Simulation summary

TaHfC₂ (#187) | PET-OMAD-S (machine-learned potential) | volume of the conventional unit cell (Z = 1): 46.00 Å³
Cd₃Se₂Br₂ (#26) | r²SCAN+D4 | volume of the conventional unit cell (14 atoms): 436.4 Å³
NiTi₂Te₄ (#12) | N12 | volume of the conventional unit cell: 296.2 Å³ | number of formula units Z: 2
AsP (#12) | r²SCAN+D3(BJ) | volume of the conventional unit cell (Z = 4): 168.3 Å³